Task: estimate the r2SCAN with spin-orbit coupling result for tetradymite-type Sb₂Te₂Se (temperature: 600, doping: 20).
Answer: peak power factor with electrons at 600 K for 10 fs 48.3 μW/(cm K²), conductivity mass with 10²⁰ holes per cm³ at 600 K 0.20 mₑ, peak power factor with holes at 600 K for 10 fs 55.4 μW/(cm K²) and peak power factor with holes at 600 K for 10 fs along the best axis 61.6 μW/(cm K²)

Task: estimate the r2SCAN with spin-orbit coupling result for monoclinic HgO₂ (#12).
Answer: peak power factor with electrons at 600 K for 10 fs 18.5 μW/(cm K²), peak power factor with holes at 600 K for 10 fs 27.4 μW/(cm K²), peak power factor with electrons at 600 K for 10 fs along the best axis 27.1 μW/(cm K²), peak power factor with holes at 600 K for 10 fs along the best axis 34.0 μW/(cm K²), conductivity mass with 10²⁰ electrons per cm³ at 600 K 0.82 mₑ and conductivity mass with 10²⁰ holes per cm³ at 600 K 1.01 mₑ